formula, symmetry, method, ΔHf [eV per atom]
Tm3Fe2Ge3, Cmcm, r2SCAN, -0.66
Na2CuMgF6, P21/c, r2SCAN, -2.90